Computed values

Within r2SCAN, Ca4Ni3In16 (P4/mmm) is found to have a width of hyperbolic range of 0.00 eV and a mean interband ε2 from 800 to 2500 nm of 60.

Within r2SCAN, ScTaPd14 (P4/mmm) is found to have a width of hyperbolic range of 0.00 eV and a mean interband ε2 from 800 to 2500 nm of 39.

Within r2SCAN, YCuSi (I41md) is found to have a width of hyperbolic range of 0.00 eV and a mean interband ε2 from 800 to 2500 nm of 28.

Within r2SCAN, Mg2Ag4In3 (R-3m) is found to have a width of hyperbolic range of 0.00 eV and a mean interband ε2 from 800 to 2500 nm of 30.